DFT results

PBEsol with spin-orbit coupling, self-consistent gives FeGe2 [I4/mcm] a self-consistent anisotropy constant K in PBEsol of -1.09 MJ/m³ and a self-consistent anisotropy energy per magnetic atom in PBEsol of -0.2926 meV.